DFT results

[r2SCAN+D4] magnesium telluride (MgTe) (F-43m), substitutional P on the Te site (P_Te), 1/16 substitution: substitution energy = 2.40 eV
[DFT (r2SCAN)] NiPdAl (P4/nmm): interband ε2 (0.5 eV) = 29, interband ε2 (0.75 eV) = 38, interband ε2 (1 eV) = 24, interband ε2 (1.25 eV) = 16, interband ε2 (1.5 eV) = 13, interband ε2 (2 eV) = 18
[hybrid DFT (HSE06)] MgCd2O3 (Cmc21): calculated least direct gap = 2.28 eV, calculated band gap with spin-orbit coupling = 2.26 eV
[DFT (r2SCAN)] Au2PbP2 (Cmcm): mean Bader charge (Au) = -0.30 e, mean Bader charge (Pb) = 0.50 e, mean Bader charge (P) = 0.05 e
[DFT (r2SCAN)] Sc8GaSn2 (C2/m): formation energy = -0.40 eV/atom
[DFT (r2SCAN)] TlSrIO6 (P312): hole mass (in the ab plane) = 8.0 m_e, hole mass (along c) = 21 m_e
[r2SCAN+rVV10] Cs2VPoSe2 (C2/m): hole mass (along b) = 3.8 m_e, hole mass (along c) = 11 m_e
[DFT (r2SCAN)] BaLu2O4 (Pnma): energy above hull = 0.0 meV/atom, cohesive energy = 6.73 eV/atom, density = 8.82 g/cm³
[DFT-PBEsol] HfPd6Zn (P4/mmm), +1.5% biaxial strain parallel to (001): lowest optical phonon at the zone centre (negative if imaginary) = 105.4 cm⁻¹
[r2SCAN+rVV10] TaOBrCl2 (C2/m): distance to the next valence band = 0.00 eV
[DFT (r2SCAN)] MnIrCuGa (F-43m): volume = 13.4 Å³/atom
[r2SCAN+rVV10] NiTiTe2 (Cmce): permittivity at 633 nm (ε1) = 7.9, permittivity at 633 nm (ε2) = 14
[r2SCAN+rVV10] Mg3Sb2(0001)/Sb2Se3(100) stack: work of separation = 0.52 J/m², shortest distance across = 2.56 Å, interface dipole = -0.62 eV
[DFT (r2SCAN)] Dy3Er3Pb2B2 (Amm2), (101) surface plane: surface energy = 1.02 J/m2
[DFT (r2SCAN)] Ni6GeAs (P4/mmm): bulk modulus = 210 GPa
[r2SCAN, harmonic] thiospinel copper thiochromite: lowest optical phonon at Γ (negative if imaginary) by r2SCAN = 121 cm⁻¹, highest phonon at Γ without the LO shift by r2SCAN = 384 cm⁻¹, lowest phonon among the waves that double the cell (negative if imaginary) by r2SCAN = 75 cm⁻¹, most imaginary phonon (negative, or 0 if there is none) by r2SCAN = 0 cm⁻¹, top of the phonon spectrum by r2SCAN = 384 cm⁻¹, mean phonon frequency by r2SCAN = 236 cm⁻¹
[r2SCAN + spin-orbit coupling] C3H5N2NaO4S (P21/c): valence spin splitting = 0.00 meV, valence spin splitting coefficient α = 0.00 eV Å, conduction spin splitting = 0.00 meV, conduction spin splitting coefficient α = 0.00 eV Å
[r2SCAN+rVV10] Lu(ClO4)3·3H2O (P-1): field gradient Vzz (Lu) = 12.8 ×10²¹ V/m², field gradient's asymmetry (Lu) = 0.86, quadrupole coupling size (Lu) = 1079 MHz, highest NQR line (Lu) = 213 MHz
[PET-OMat-S (machine-learned potential)] Mo4RuRh7Co4 (Fmm2): bulk modulus = 240 GPa
[r2SCAN+rVV10] LaOBr(001)/CoSi2(110) stack (remark: this method missed its lab check): static permittivity of the film's bulk crystal along the normal = 11.1, electronic permittivity of the film's bulk crystal along the normal = 4.27
[r2SCAN+U] Ba6ZnCo5Si6O24 (P1): mean Bader basin volume (Ba) = 24.9 Å³, mean Bader basin volume (Zn) = 11.0 Å³, mean Bader basin volume (Co) = 11.6 Å³, mean Bader basin volume (Si) = 2.8 Å³, mean Bader basin volume (O) = 16.3 Å³
[DFT (r2SCAN)] WMo2Fe (Cmm2): states at the Fermi level = 0.53 per eV per atom
[Boltzmann equation in r2SCAN] kesterite Cu2ZnGeS4 (I-4), temperature: 300: mean lattice thermal conductivity at 300 K by the Boltzmann equation in r2SCAN = 8.25 W/(m K), lattice thermal conductivity in its worst direction at 300 K by the Boltzmann equation in r2SCAN = 8.23 W/(m K), ratio of the best direction's lattice thermal conductivity to the worst's at 300 K by the Boltzmann equation in r2SCAN = 1.00, mean width of the phonons, as a share of their frequency, at 300 K by the Boltzmann equation in r2SCAN = 2.85 %, share of the lattice thermal conductivity that is tunnelling between modes at 300 K by the Boltzmann equation in r2SCAN = 1.71 %
[DFT (r2SCAN)] ScPtGaGe (C2/m): absorption of a small sphere in water (400 to 700 nm) = 12 μm²/μm³, absorption of a small sphere in water (700 to 1350 nm) = 4.3 μm²/μm³